We ran r²SCAN on Ag2GaBO4 (I-4, No. 82) (biaxial ε_∥ = -0.75%, (001) plane) (remark: without LO-TO splitting) and found that its top zone-centre optical mode is 885 cm-1. We ran EAM (force field) on Co3Pd2Ni (Imma, No. 74) (remark: doubtful: it relaxed to a cell whose proportions differ from the given one's by over 8%; without LO-TO splitting) and found that its top zone-centre optical mode is 273 cm-1. When Fe6AlGaSi4 (I4/mmm, No. 139) is calculated with PET-MAD-S 1.6 (machine-learned potential) (remark: without LO-TO splitting), the top zone-centre optical mode is 446 cm-1. We ran GGA-PBEsol on Sn2ZnSb2 (P3m1, No. 156) (remark: without LO-TO splitting) and found that its top zone-centre optical mode is 130 cm-1. We ran GGA-PBEsol on YAgO2 (P6_3/mmc, No. 194) (remark: without LO-TO splitting) and found that its top zone-centre optical mode is 652 cm-1. We ran r²SCAN on Zn2Ta2O7 (C2/m, No. 12) (remark: has imaginary modes; without LO-TO splitting) and found that its top zone-centre optical mode is 941 cm-1. When ordered InSe0.75S0.25 (R3m, No. 160) (+1% axial strain in the [11-20] direction) is calculated with MACE-MPA-0+D3(BJ) (machine-learned potential) (remark: without LO-TO splitting), the top zone-centre optical mode is 264 cm-1. When Ba5Sb2O10 (Cmc2_1, No. 36) is calculated with r²SCAN (remark: has imaginary modes; without LO-TO splitting), the top zone-centre optical mode is 735 cm-1. We ran PET-OMAD-S+D3(BJ) (machine-learned potential) on TaNb2VN4 (Pmm2, No. 25) (biaxial ε_∥ = +3%, (001) plane) (remark: without LO-TO splitting) and found that its top zone-centre optical mode is 619 cm-1. We ran r²SCAN on thortveitite-type Lu2Si2O7 (remark: without LO-TO splitting) and found that its top zone-centre optical mode is 1106 cm-1. When L12 ZrAl3 (Pm-3m, No. 221) (lattice fixed to that of ZrPt3) is calculated with HSE (remark: without LO-TO splitting), the top zone-centre optical mode is 362 cm-1. When Ba2LaTaO6 (Fm-3m, No. 225) is calculated with r²SCAN (remark: without LO-TO splitting), the top zone-centre optical mode is 825 cm-1. We ran GGA-PBEsol on Sr2ThLi2S5 (C2/m, No. 12) (remark: without LO-TO splitting) and found that its top zone-centre optical mode is 408 cm-1. We ran optB88-vdW on 1T-SiTe2 (remark: without LO-TO splitting) and found that its top zone-centre optical mode is 291 cm-1. We ran rVV10 on Ga2P2Se3Te3 (P2/m, No. 10) (remark: without LO-TO splitting) and found that its top zone-centre optical mode is 264 cm-1. When YGa3N4 (R3m, No. 160) is calculated with PET-OMat-S (machine-learned potential) (remark: without LO-TO splitting), the top zone-centre optical mode is 697 cm-1. We ran GGA-PBEsol on CuGaOS (P21/c) (remark: without LO-TO splitting) and found that its top zone-centre optical mode is 765 cm-1. We ran GGA-PBEsol on BaCo6As4 (I4/mmm, No. 139) (remark: without LO-TO splitting) and found that its top zone-centre optical mode is 323 cm-1. When RbSr(CO3)F (P-6m2, No. 187) is calculated with r²SCAN (remark: without LO-TO splitting), the top zone-centre optical mode is 1445 cm-1. We ran PBEsol+D3(BJ) on Ba2HfSe4 (I4/mmm, No. 139) (biaxial ε_∥ = +1.5%, (001) plane) (remark: without LO-TO splitting) and found that its top zone-centre optical mode is 238 cm-1. When Ga4AlN5 (R3m) is calculated with PET-OMAD-S (machine-learned potential) (remark: without LO-TO splitting), the top zone-centre optical mode is 762 cm-1. When Ba5Bi2OTe (P4/mmm, No. 123) is calculated with r2SCAN+rVV10 (remark: has imaginary modes; without LO-TO splitting), the top zone-centre optical mode is 223 cm-1. When IrRhIn2 (Fm-3m, No. 225) is calculated with PET-MAD-S 1.6 (machine-learned potential) (remark: without LO-TO splitting), the top zone-centre optical mode is 171 cm-1. When BaSrAuAs (F-43m) is calculated with LDA (remark: without LO-TO splitting), the top zone-centre optical mode is 119 cm-1.